First-principles data

- La₃Bi₂Te (#71): r²SCAN, from the optical spectrum intraband plasma frequency 3.25 eV
- ThFe2Al10 (Cmcm): r²SCAN, from the optical spectrum intraband plasma frequency 2.07 eV
- L21 Co₂VAl: r²SCAN, from the optical spectrum intraband plasma frequency 2.75 eV
- Sn₂Te₃ (#166): r²SCAN+rVV10, from the optical spectrum intraband plasma frequency 3.83 eV